Simulation summary

Rh2CuV (space group Fm-3m) / r²SCAN / volume of the conventional unit cell 207.3 Å³ / number of atoms in the cell 16
La1 Li3 Sb2 (space group P-3m1, #164) / r²SCAN / conventional cell volume (Z = 1) 139.4 Å³
Ge1 Hf1 S4 (space group I4_1/a, #88) / SevenNet-l3i5 (machine-learned potential) / volume of the conventional unit cell 473.7 Å³ / number of formula units Z 4
O12 S3 Y2 (space group Pbcn, #60) / r²SCAN / unit cell volume 1107 Å³ / number of formula units Z 4